Simulation summary

BaNi3(11-20) slab [R-3m, no. 166], film 4.1 angstroms in thickness | PBEsol+DMFT | γ: 168.68 mJ/(mol K²)
LaFeSi3 [I4mm, no. 107] | PBEsol+DMFT | γ: 5.940 mJ/(mol K²)
Mo5WCo2 [P-4m2] | PBEsol+DMFT | γ: 38.312 mJ/(mol K²)
Ti6MnP2(10-10) slab [P-62m, no. 189], film 17.6 angstroms in thickness | PBEsol+DMFT | γ: 41.877 mJ/(mol K²)
TiVO4 [Pmma, no. 51] | PBEsol+DMFT | γ: 103.50 mJ/(mol K²)
Ta2Mn3Al [P4/mmm, no. 123] | PBEsol+DMFT | γ: 44.490 mJ/(mol K²)
Ti2Al3 [I4/mmm, no. 139] | PBEsol+DMFT | γ: 9.930 mJ/(mol K²)
PtPd2 [Cmcm, no. 63] | PBEsol+DMFT | γ: 14.568 mJ/(mol K²)